First-principles data

compound & symmetry & method & result \\
\hline
Ti$_2$SiGe & Pmmm, no. 47 & LDA & cell volume V 57.96 Å³; number of formula units Z 1; volume per atom 14.49 Å³ \\
In3AlP3Bi & Amm2 & LDA & unit cell volume (Z = 2) 352.8 Å³ \\
AlBAs2 & R3m & PBEsol & unit cell volume (hexagonal axes, 12 atoms) 218.1 Å³ \\
AlRu$_2$Ce$_2$ & Cmce, no. 64 & r2SCAN & cell volume (Z = 4) 409.6 Å³ \\
InPd$_2$Hf & Fm$\bar{3}$m, no. 225 & PET-OMAD-S (machine-learned potential) & conventional cell volume 275.3 Å³; number of formula units Z 4; volume per atom 17.21 Å³ \\
SnZrBa$_2$O$_6$ & P4/mmm, no. 123 & PBEsol & volume of the conventional unit cell 143.1 Å³; number of formula units Z 1 \\
NbYMg$_2$O$_6$ & R3, no. 146 & SevenNet-0 (machine-learned potential) & cell volume (hexagonal axes) 362.9 Å³; number of formula units Z 3; volume per atom 12.10 Å³ \\
Sr2AuN & R3m & r2SCAN & conventional cell volume (hexagonal axes, Z = 3) 291.1 Å³ \\
cubic V$_2$MnO$_4$ & - & BEEF-vdW & conventional cell volume 623.8 Å³; number of atoms in the cell 56 \\
Nb$_2$Hf$_2$CN$_3$ & P$\bar{3}$m1, no. 164 & HSE06 & volume of the conventional unit cell 89.60 Å³; number of formula units Z 1; volume per atom 11.20 Å³ \\
La6Mg2N & Fm-3m & r2SCAN & conventional cell volume 1138 Å³; number of atoms in the cell 36 \\
CoNbP & Pnma, no. 62 & SOGGA11 & unit-cell volume (12 atoms) 157.3 Å³ \\
G-phase Co$_{16}$Zr$_6$Si$_7$ & - & r2SCAN & unit cell volume 1472 Å³; number of atoms in the cell 116; volume per atom 12.69 Å³ \\
B4 magnesium monoxide & - & r2SCAN+D4 & cell volume 46.79 Å³; number of formula units Z 2 \\
InHg$_5$Sr$_2$ & Pmmn, no. 59 & r2SCAN & unit cell volume (Z = 2) 439.5 Å³ \\
Cd3HgTe4 & Fmm2 & Stillinger-Weber (force field) & unit cell volume 1085 Å³; number of atoms in the cell 32 \\
InAg$_2$Sc & Fm$\bar{3}$m, no. 225 & r2SCAN & unit cell volume (16 atoms) 306.1 Å³; volume per atom 19.13 Å³ \\
Ag$_4$Mg$_2$CaSr & Pmm2, no. 25 & r2SCAN & volume of the unit cell 195.6 Å³; number of formula units Z 1; volume per atom 24.45 Å³ \\
B6P5N & P31m & PBE & unit-cell volume 130.1 Å³; number of formula units Z 1 \\
In$_2$Li$_3$ & R$\bar{3}$m, no. 166 & PET-OMat-S (machine-learned potential) & volume of the unit cell (hexagonal axes, 15 atoms) 285.4 Å³ \\
Bi4SOSe2Cl4 & #8 & HSE06+D3(BJ) & cell volume (24 atoms) 616.8 Å³ \\
zincblende scandium monophosphide & - & HSE06+D3 & volume of the unit cell 199.6 Å³; number of atoms in the cell 8 \\
CsHS$_3$ & P2$_1$, no. 4 & r2SCAN+rVV10 & unit cell volume 266.5 Å³; number of formula units Z 2 \\
lanthanum oxytelluride (La$_2$O$_2$Te) & I4/mmm, no. 139 & r2SCAN & volume of the unit cell (10 atoms) 224.6 Å³; volume per atom 22.46 Å³ \\